Formula & Symmetry & Method & Remark & Result \\
\hline
TlCuTiTe3 & P21/m & PET-OMat-S (machine-learned potential) & - & volume of the unit cell 338.5 Å³; number of atoms in the cell 12 \\
TiCu2Al & P4/mmm & EAM (force field) & doubtful: it relaxed to a cell whose proportions differ from the given one's by over 8% & volume of the unit cell 58.63 Å³; number of atoms in the cell 4 \\
In3Ga2AlN6 & P3m1 & r²SCAN & - & unit cell volume (12 atoms) 159.3 Å³; volume per atom 13.28 Å³ \\
Ga4PSb3 & Amm2 & PBEsol & - & cell volume 420.9 Å³; number of formula units Z 2; volume per atom 26.30 Å³ \\
K2Ag2SnSe4 & C222 & r2SCAN+rVV10 & - & volume of the conventional unit cell 490.7 Å³; number of atoms in the cell 18 \\
GeCSi8 & P1 & PBE & - & unit cell volume 366.5 Å³; number of atoms in the cell 20 \\
AlBiFe2O6 & R3 & MACE-MPA-0 (machine-learned potential) & - & unit cell volume (hexagonal axes, 30 atoms) 344.8 Å³ \\
ZrSiS & P4/nmm & PET-MAD-S 1.6 (machine-learned potential) & - & volume of the conventional unit cell (Z = 2) 102.5 Å³ \\
Ti2BiSb3 & Fmm2 & PET-MAD-S 1.6 (machine-learned potential) & - & unit cell volume (Z = 4) 540.3 Å³ \\
Rb2WBr2Cl4 & I4/mmm & r2SCAN+U+rVV10 & - & conventional cell volume 521.6 Å³; number of atoms in the cell 18 \\
In31ZrN32 & Pm-3m & r²SCAN & - & volume of the unit cell (Z = 1) 811.5 Å³ \\
ZrCl3 & P-1 & r2SCAN+rVV10 & - & unit cell volume (8 atoms) 198.0 Å³ \\
Ta2SnSe4 & Imm2 & r²SCAN & - & volume of the unit cell 335.2 Å³; number of atoms in the cell 14; volume per atom 23.94 Å³ \\
SnB2O3F2 & P31m & PBE & - & cell volume V (8 atoms) 89.60 Å³; volume per atom 11.20 Å³ \\
Cu2ReCl6 & R-3 & r2SCAN+rVV10 & - & unit cell volume (hexagonal axes) 572.7 Å³; number of formula units Z 3; volume per atom 21.21 Å³ \\
AlNiCu2 & Pmm2 & optPBE-vdW & - & volume of the unit cell (Z = 1) 49.15 Å³ \\
B2 RhGa & Pm-3m & PBE & - & unit-cell volume (2 atoms) 27.98 Å³ \\
PbTaSe2 & P-6m2 & AM05 & - & unit cell volume (4 atoms) 95.12 Å³ \\
Bi4As2Te3 & P-3m1 & SevenNet-l3i5+D3(BJ) (machine-learned potential) & - & unit cell volume (9 atoms) 272.1 Å³ \\
Mg2CdZnTe4 & I-42m & PBEsol & - & unit-cell volume 513.7 Å³; number of formula units Z 2 \\
LuRuIn5 & P4/mmm & MS1 & - & unit-cell volume 155.1 Å³; number of atoms in the cell 7 \\
Hf3Ge2 & P4/mbm & PBE & - & unit cell volume (10 atoms) 190.5 Å³; volume per atom 19.05 Å³ \\
Al & Fm-3m & LAK & - & unit cell volume 63.27 Å³; number of atoms in the cell 4 \\
Y2VAsO8 & I-4 & PBEsol & - & cell volume V (Z = 2) 278.4 Å³ \\